- hexagonal ErSH (P-6m2): HSE06 (remark: other calculations of this phase find no net moment) net moment 3.0 μB/formula unit
- monoclinic manganese metavanadate: r2SCAN+rVV10 net moment 0.00 μB/formula unit
- orthorhombic HgIn4Se3 (Pmn21): HSEsol net moment 0.00 μB/formula unit
- orthorhombic FePt2SbO8 (Imm2): r2SCAN+U net moment 0.00 μB/formula unit
- orthorhombic Zr6Fe2Al (Immm): r2SCAN net moment 0.00 μB/formula unit
- Fe3Ir13 (Amm2): LDA (remark: other calculations of this phase find no net moment) net moment 5.81 μB/formula unit
- Ni2RhIr2 (C2/m): r2SCAN+rVV10 (remark: the magnetic order is undecided) net moment 0.33 μB/formula unit
- Co5Ni (Cmmm): r2SCAN net moment 9.76 μB/formula unit
- Ba4ZnIn (P4/mmm): r2SCAN+rVV10 net moment 0.21 μB/formula unit
- orthorhombic Ra2Ba2SbI5 (Immm): r2SCAN+rVV10 net moment 0.00 μB/formula unit
- LaNb2O6 (Pmma): r2SCAN (remark: the magnetic order is undecided) net moment 0.44 μB/formula unit
- OsVF8 (P2/c): r2SCAN+U (remark: the magnetic order is undecided) net moment 0.00 μB/formula unit
- trigonal Ta2Re2S7Se (P3m1): r2SCAN+D3(BJ) (remark: another spin order may be lower) net moment 2.34 μB/formula unit
- tetragonal FeCo2Ga3 (P4/mmm): HSE06 (remark: doubtful: the cell isn't fully relaxed; other calculations of this phase find no net moment) net moment 5.34 μB/formula unit
- orthorhombic Y5ScFe2O2 (Amm2): HSE06 (remark: doubtful: the cell isn't fully relaxed; another spin order may be lower) net moment 4.16 μB/formula unit
- R-niobium pentoxide (C2/m): r2SCAN net moment 0.00 μB/formula unit
- tetragonal Y2MnFePb2 (P-4m2): PBEsol (remark: another spin order may be lower) net moment 6.05 μB/formula unit
- tetragonal LiSc2Zr3Pt4AuPb2Sn3 (I-4m2): r2SCAN+rVV10 net moment 0.00 μB/formula unit
- monoclinic Li3PdPu2Se6 (C2/m): r2SCAN net moment 0.00 μB/formula unit
- TmInTe2 (R-3m): HSE06 (remark: another spin order may be lower) net moment 1.32 μB/formula unit
- tetragonal MnNi2CuH (P4/mmm): r2SCAN net moment 4.99 μB/formula unit
- trigonal Zr3Ru5SiSb2 (P3m1): r2SCAN net moment 0.00 μB/formula unit
- SrGa2As2O (P63mc): r2SCANh net moment 0.00 μB/formula unit
- tetragonal Mn2InGe (I4mm): HSE06 (remark: doubtful: it relaxed to a cell whose proportions differ from the given one's by over 8%) net moment 8.15 μB/formula unit
- orthorhombic TiSi2S4Br3 (Imma): r2SCAN+rVV10 net moment 0.00 μB/formula unit
- IrAsTe (Pmn21): r2SCAN+D4 net moment 0.00 μB/formula unit
- tetragonal Y5Rh2Zn (I4/mcm): r2SCAN net moment 0.34 μB/formula unit
- pyrochlore Tl2Ge2O7: r2SCAN net moment 0.00 μB/formula unit
- monoclinic Li4MgCdCo2N4 (Pm): LDA (remark: not the ground state) net moment 3.39 μB/formula unit
- V2CrSi (P42/mmc): r2SCAN net moment 0.00 μB/formula unit
- monoclinic ZnNi2O3(O2) (C2/m): r2SCAN (remark: the magnetic order is undecided) net moment 2.0 μB/formula unit
- tetragonal KAg2As (I41/amd): r2SCAN net moment 0.00 μB/formula unit